r²SCAN+rVV10 run on Ca2IBr3 (P-3m1) finished: CBM effective mass = 0.99 m₀
r²SCAN+U run on MnAl2TeO8 (Cmmm) finished: CBM effective mass = 4.40 m₀
DFT (r2SCAN) run on indium oxyhydroxide (P2_13) finished: CBM effective mass = 0.24 m₀
DFT (r2SCAN) run on LaCuF4 (P4/mmm) finished: CBM effective mass = 0.58 m₀
DFT (r2SCAN) run on Cs2AgBiF6 (Fm-3m) finished: CBM effective mass = 0.78 m₀
HSE06+D3(BJ) run on C8H6Te2 (P2_1/c) (remark: doubtful) finished: CBM effective mass = 1.75 m₀
r²SCAN+rVV10 run on La2AtBr5 (Pm) finished: CBM effective mass = 29.00 m₀
DFT (LDA) run on CsLiCu2Br4 (I222) finished: CBM effective mass = 0.50 m₀